Computed values

Crystal, Symmetry, Method, Result
KLiIrBr6, "P-31c, no. 163", r²SCAN+rVV10, unit-cell volume 540.9 Å³; number of atoms in the cell 18; volume per atom 30.05 Å³
perovskite-type GdRh3B, -, r2SCAN meta-GGA, unit cell volume 73.98 Å³; number of atoms in the cell 5
LiRaAs, P63/mmc, r²SCAN+rVV10, unit cell volume 173.8 Å³; number of atoms in the cell 6; volume per atom 28.97 Å³
Ga6P2As3Sb, "P-4m2, no. 115", PET-OMAD-S+D3(BJ) (machine-learned potential), cell volume V (12 atoms) 263.7 Å³
corundum-type titanium(III) oxide, -, DFT-LDA, unit cell volume (hexagonal axes) 298.7 Å³; number of formula units Z 6; volume per atom 9.955 Å³
CsErHgSe3, Cmcm, HSEsol, unit cell volume (24 atoms) 724.6 Å³; volume per atom 30.19 Å³
YZr4N5, R-3m, r2SCAN meta-GGA, volume of the unit cell (hexagonal axes) 374.4 Å³; number of atoms in the cell 30
WRuIrRh, "F222, no. 22", DFT (PBEsol), cell volume (16 atoms) 224.7 Å³